Computed values

crystal  space group  method  result
K1 La1 O3 Pd1  C2/m  DFT (r2SCAN)  electronic permittivity 5.18
Al1 Ga3 P4  I-42m  DFT (PBEsol)  lowest optical phonon at the zone centre (negative if imaginary) 105.5 cm⁻¹; mean lattice thermal conductivity at 300 K 51.54 W/(m K); lattice thermal conductivity across the c axis at 300 K 51.67 W/(m K); lattice thermal conductivity along the c axis at 300 K 51.27 W/(m K); mean lattice thermal conductivity at 300 K with a single isotope of each element 53.07 W/(m K)
As2 Fe2 Li1  P21  DFT (r2SCAN)  energy of formation -0.23 eV per atom
Ge3 O8 Si1  Immm  DFT (PBEsol)  shear modulus (Hill average) 146.9 GPa; Young's modulus (Hill average) 367.2 GPa; highest zone-centre vibration of the computed cell 847.4 cm⁻¹; energy of mixing from GeO2 and SiO2 in the P42/mnm structure 16.41 meV/atom; Poisson's ratio (Hill average) 0.250; longitudinal speed of sound in a polycrystal 8.764 km/s